Simulation summary

At the CAM-B3LYP level, Rb₂CuAuI₆ in I4/mmm shows a calculated VBM–CBM gap of 3.73 eV.

According to DFT-HSE06, YSc₃Rh₄Te₄ in P4̄3m has a calculated VBM–CBM gap of 1.04 eV.

At the DFT-HSE06 level, Ge7Se12F4 in P-4 shows a calculated VBM–CBM gap of 2.67 eV.

According to DFT-HSE06, C₁₄H₁₆B₂FeO₄ in C2/m has a calculated VBM–CBM gap of 4.74 eV.

According to DFT-HSE06, C6H9ClN2O6S in P21 has a calculated VBM–CBM gap of 5.08 eV.

At the DFT-HSE06 level, MgScRu in P6̄2m shows a calculated VBM–CBM gap of 0.00 eV.

According to DFT-HSE06, Mn₂CrSnS₆ in R3 has a calculated VBM–CBM gap of 0.00 eV.

According to DFT-HSE06, KYbS₂ in P6₃/mmc (remark: doubtful: two programs disagree under PBEsol; 4f levels left out) has a calculated VBM–CBM gap of 3.39 eV.